DFT results

Compound  Symmetry  System  Functional  Result
Nb₃Rh₂Pt₃  Pmmm  -  r²SCAN  unscreened plasma frequency 4.40 eV; root-mean-square Fermi velocity 4.22 ×10⁵ m/s; electrical resistivity times electron MFP 12.0 ×10⁻¹⁶ Ω m²; min. plasma freq. 3.91 eV; maximum plasma energy ħω_p 4.82 eV; figure of merit ρλ along the optimal transport axis 9.72 ×10⁻¹⁶ Ω m²
HfNi₆Al₆  Immm  -  r²SCAN  magnetisation μ_0M 0.053 T; electron spin polarisation at ε_F 26 %
Ta₇Ir₆Cu  P4/mmm  -  r²SCAN  E_f -0.53 eV atom⁻¹
Na₅ClF₄  C2/m  -  r²SCAN  hull distance 58 meV per atom; cohesive energy per atom 3.74 eV atom⁻¹; theoretical density 2.62 g/cm3
CrGe2  I4/mmm  -  HSE06  frequency of the lowest Γ-point optical mode (negative values denote imaginary frequencies) 196.1 1/cm
MgBeZn₂S₄  I-42m  -  r²SCAN  m_e* 0.27 m_e
C₄H₅LiO₂  C2/c  free holes  HSE06 + SOC  thermoelectric power at 600 K and a carrier density of 1e+18 cm⁻³ 681 μV/K; thermoelectric power at 600 K and a carrier density of 1e+19 cm⁻³ 483 μV/K; thermoelectric power at 600 K and a carrier density of 1e+20 cm⁻³ 286 μV/K
sapphire (aluminium oxide)  -  substitutional Nb impurity at the Al site (Nb_Al)  DD-RSH-CAM  charge-state transition level (−/2−) referenced to the VBM 9.47 eV; charge-state transition level (−/2−) under the CBM 0.58 eV
C₈H₁₀KNO₆S  P-1  -  r2SCAN+rVV10  nearest-neighbour bond length d(O–S) 1.45 angstrom; nearest-neighbour bond length d(K–O) 2.68 angstrom
CaZn₂  P6₃/mmc  -  r²SCAN  elastic constant C11 102 GPa; elastic constant C12 33.1 GPa; elastic constant C13 25.9 GPa; elastic constant C33 116 GPa; elastic constant C44 28.3 GPa
C₂₃H₁₅NO  P-1  -  r2SCAN+rVV10 shifted to the HSE06 gap  theoretical absorption onset relative to the band gap 0.10 eV; direct absorption onset at α = 10 μm⁻¹ 2.12 eV; ideal solar cell efficiency for a 0.5 μm thick absorber with direct absorption only 20.6 %
Hf₂NbO₆  P2₁/c  -  r²SCAN  theoretical density 8.29 g/cm3; energy relative to competing phases 60 meV per atom; cohesive energy per atom 7.43 eV atom⁻¹